First-principles data

compound; symmetry; method; result
orthorhombic rubidium potassium beryllium hydride (RbKBeH4); Cmcm, orthorhombic; r2SCAN meta-GGA; "hole mass (along c) 1.1 m_e; hole mass (along a) 2.0 m_e; hole mass (along b) 3.2 m_e"
ErNiO3; P21/c; r2SCAN+U; "hole mass (at 14° from the normal to the ab plane) 0.40 m_e; hole mass (along b) 0.99 m_e; hole mass (at 14° from a) 1.6 m_e"
Tl2Ag2ThS4; C2/m; r2SCAN+rVV10; "hole mass (along b) 0.79 m_e; hole mass (at 16° from a) 3.4 m_e; hole mass (at 16° from the normal to the ab plane) 6.6 m_e"
triclinic C5H4N2O3S2; P-1, triclinic; r2SCAN+rVV10; "hole mass (at 2° from a) 0.93 m_e; hole mass (at 10° from c) 2.3 m_e; hole mass (normal to the ac plane) 22 m_e"
orthorhombic lithium copper oxide (Li3CuO2); Ibam, orthorhombic; r2SCAN meta-GGA; "hole mass (along c) 0.44 m_e; hole mass (along b) 2.1 m_e; hole mass (along a) 2.3 m_e"
monoclinic Rb2ScSi4O10F; P21/m, monoclinic; r2SCAN meta-GGA; "hole mass (along b) 30 m_e; hole mass (at 13° from the normal to the ab plane) 33 m_e; hole mass (at 13° from a) 46 m_e"
ZnAlAsSe; R3m; r2SCAN meta-GGA; "hole mass (in the ab plane) 0.40 m_e; hole mass (along c) 1.6 m_e"
trigonal potassium thorium iodide (K2ThI6); P-31m, trigonal; r2SCAN+rVV10; "hole mass (in the ab plane) 5.2 m_e; hole mass (along c) 0.86 m_e"